First-principles data

compound & space group & case & theory & remark & result \\
\hline
Al$_{7}$LaPd$_{2}$Y$_{2}$ & R$\bar{3}$m, rhombohedral & - & DFT (r2SCAN) & metallic, and in good metals electrons carry most of the heat & Pugh's ratio B/G 1.50; longitudinal elastic wave velocity (v$_{l}$) 5.96 km/s; shear sound velocity 3.54 km/s; v$_{m}$ 3.92 km/s; T$_{D}$ 435 K; minimum lattice thermal conductivity κ$_{min}$ 1.0 W/mK \\
Hf3Zr2VN6 & P3m1 & +1% biaxial strain in the (0001) plane & r2SCAN+D3(BJ) & - & cell volume per atom 11.3 Å3/atom \\
AuMgPtSc & F$\bar{4}$3m, cubic & - & DFT-PBEsol & - & elastic modulus C$_{44}$ 59.43 GPa; Drude plasma energy ħω_p averaged over directions 6.918 eV; product of resistivity and electron mean free path, averaged over directions 8.502 10⁻¹⁶ Ω m²; Hill-averaged Poisson ratio 0.355; polycrystalline P-wave velocity 3.982 km/s; v$_{t}$ (polycrystal) 1.887 km/s \\
Y2SSe2 & R3m & - & rev-vdW-DF2 & - & m$_{h}$* (harmonic average over directions) 0.959 m0; Voigt–Reuss–Hill shear modulus 16.64 GPa; E$_{VRH}$ 42.59 GPa; elastic modulus C$_{11}$ 89.53 GPa; elastic modulus C$_{12}$ 25.24 GPa \\
PuS$_{4}$SnTl$_{2}$ & P2/m, monoclinic & - & r2SCAN+rVV10 & - & modulus of the Pu atomic spin moment with SO coupling 4.06 μB \\
AlZr & P4/mmm, tetragonal & - & DFT (r2SCAN) & - & plasma energy 5.40 eV; root-mean-square Fermi velocity 5.61 ×10⁵ m/s; ρλ 9.87 ×10⁻¹⁶ Ω m²; ω$_{p}$,min 4.68 eV; largest intraband plasma frequency 5.72 eV; ρ × λ (best axis) 8.74 ×10⁻¹⁶ Ω m² \\
C$_{16}$H$_{8}$S$_{3}$ & Pmn2$_{1}$, orthorhombic & - & r2SCAN+rVV10 & - & d$_{NN}$(C–H) 1.08 Å; nearest-neighbour C–C distance 1.36 Å; d$_{NN}$(C–S) 1.73 Å \\
GaN & - & (Ca$_\text{Ga}$–In$_\text{Ga}$) defect complex & hybrid DFT (HSE06) & - & M$_{tot}$ (q = +1) 2 μB; M$_{tot}$ (q = 0) 1 μB; M$_{tot}$ (q = -1) 0 μB \\
BaCu2GaS4 & I-42m & - & DFT (r2SCAN) & metallic, and in good metals electrons carry most of the heat & Pugh's ratio B/G 2.82; longitudinal elastic wave velocity (v$_{l}$) 4.52 km/s; shear sound velocity 2.22 km/s; v$_{m}$ 2.49 km/s; T$_{D}$ 268 K; minimum lattice thermal conductivity κ$_{min}$ 0.65 W/mK \\
Ba$_{6}$F$_{26}$Mg$_{7}$(011) surface & Immm, orthorhombic & top layer Ba (out of BaF$_{2}$), then 2 F and, on the other side, top layer 2 F (out of BaF$_{2}$), then 2 Mg & DFT (r2SCAN) & - & mean surface energy γ 0.69 J/m^2; filled surface-state position with respect to the VB maximum 0.33 eV; isotropic part of the mean tensile surface stress 0.1 N/m \\
Ag$_{5}$Co$_{2}$F$_{12}$ & C2/m, monoclinic & - & r2SCAN+U & - & ⟨q$_{Bader}$⟩(Ag) 0.93 e; ⟨q$_{Bader}$⟩(Co) 1.92 e; ⟨q$_{Bader}$⟩(F) -0.71 e \\
InRhYb & Pnma, orthorhombic & - & DFT (r2SCAN) & - & density of electronic states at ε$_{F}$ 0.96 per eV per atom \\